Calculated properties

LaZrS3 (Cmcm) was studied in r²SCAN, where its electric field gradient Vzz at La equals -4.95 ×10²¹ V/m², its La quadrupolar asymmetry parameter ηQ equals 0.43, its La quadrupolar coupling constant CQ (absolute value) equals 24.7 MHz, its highest La NQR frequency equals 5.19 MHz, its electric field gradient Vzz at Zr equals -2.73 ×10²¹ V/m² and its Zr quadrupolar asymmetry parameter ηQ equals 0.38.

WCo2Ni (P4/mmm) was studied in r²SCAN, where its electric field gradient Vzz at Ni equals -0.38 ×10²¹ V/m², its Ni quadrupolar asymmetry parameter ηQ equals 0.00, its Ni quadrupolar coupling constant CQ (absolute value) equals 1.48 MHz and its highest Ni NQR frequency equals 0.740 MHz.

ScTiZn2 (Fm-3m, cubic) was studied in r²SCAN, where its orbital-resolved DOS at EF for Sc 3d (eV⁻¹ per Sc atom) equals 0.58, its orbital-resolved DOS at EF for Ti 3d (eV⁻¹ per Ti atom) equals 0.79 and its orbital-resolved DOS at EF for Zn 3d (eV⁻¹ per Zn atom) equals 0.010.

Within r²SCAN, Sc2Ti2Ge2N (I4/mmm, tetragonal) is found to have a mean net atomic charge of Sc from Bader analysis of 1.55 e, a mean net atomic charge of Ti from Bader analysis of 1.35 e, a mean net atomic charge of Ge from Bader analysis of -1.94 e and a mean net atomic charge of N from Bader analysis of -1.91 e.

Pt4Rh2NiAl7 (C2/m, monoclinic) was studied in GGA-PBEsol, where its electronic density of states near the Fermi level (within about 0.4 eV) equals 0.411 states/eV per atom.

Within r²SCAN, the (10-10) facet of BaZnOSe (P6_3mc, hexagonal) (remark: on (10−10), next to O and Zn) is found to have an activation barrier Ea for H2(ads) dissociation calculated with the r2SCAN functional of 0.77 eV, a dissociative adsorption barrier of gas-phase H2 (r2SCAN) of 0.696 eV, an adsorption energy ΔE_ads of H2 dissociated into neighboring fragments, calculated with r2SCAN of -0.45 eV and a r2SCAN saddle-point energy for H2 dissociation of 0.70 eV.

Within r²SCAN, Tl8SeSBr4 (I-4, tetragonal) is found to have a calculated minimum vertical gap between the valence and conduction bands of 1.65 eV.

yttrium oxycarbonate (Y2O2(CO3)) (Ama2, orthorhombic) was studied in r²SCAN, where its E_hull equals 34 meV/atom, its atomisation energy per atom equals 6.81 eV/atom and its calculated density equals 4.62 g cm⁻³.

BaSrAg2S2F2 (P4mm) was studied in r²SCAN (remark: signs depend on the cell's orientation), where its linear electrooptic coefficient r33 (ionic term) equals -1.13 pm/V, its linear electrooptic coefficient r13 (ionic term) equals 0.68 pm/V and its linear electrooptic coefficient r51 (ionic term) equals -0.97 pm/V.

Be3Mn4Si3O12Se (P-43n, cubic) was studied in r²SCAN+U, where its rms atomic displacement of beryllium per Cartesian direction at 0 K equals 0.058 Å, its rms atomic displacement of manganese per Cartesian direction at 0 K equals 0.045 Å, its rms atomic displacement of silicon per Cartesian direction at 0 K equals 0.041 Å, its rms atomic displacement of oxygen per Cartesian direction at 0 K equals 0.056 Å and its rms atomic displacement of selenium per Cartesian direction at 0 K equals 0.043 Å.

Within r²SCAN, TbZnSn (P6_3/mmc, hexagonal) is found to have a ρλ figure of merit along the worst transport axis of 91.1 ×10⁻¹⁶ Ω m².

Within r²SCAN+rVV10 shifted to the HSE06 gap, TlThBr5 (Immm, orthorhombic) is found to have an energy at which direct absorption first reaches 1 per micrometre of 4.49 eV, a calculated energy difference ΔE (absorption onset minus band gap) of 0.54 eV, an energy at which direct absorption first reaches 10 per micrometre of 4.97 eV, a coefficient of direct absorption for 589 nm light of 0.00 per μm and an ideal solar conversion efficiency of a 0.5 micron thick PV cell without phonon-assisted absorption of 0.0 %.

Within r²SCAN, Sc6CrBi2 (P-62m, hexagonal) is found to have a minimum scandium–chromium bond distance d_min of 2.76 Å and a minimum scandium–bismuth bond distance d_min of 3.03 Å.

Electrons as charge carriers in Ba2NBr (R-3m, rhombohedral) was studied in HSE06 + spin-orbit coupling, where its thermoelectric power at 900 K and a carrier density of 1e+18 cm⁻³ equals -672 uV/K, its thermoelectric power at 900 K and a carrier density of 1e+19 cm⁻³ equals -474 uV/K, its thermoelectric power at 900 K and a carrier density of 1e+20 cm⁻³ equals -279 uV/K and its thermoelectric power at 900 K and a carrier density of 1e+21 cm⁻³ equals -110 uV/K.

FeO4 (I-42m, tetragonal) (at 6 gigapascals) was studied in LDA, where its lowest zone-center optical phonon frequency (negative if imaginary) equals 122.1 cm⁻¹.

Cr4Ti5GeO18 (P1) was studied in r²SCAN+U, where its bulk elastic modulus equals 209 GPa.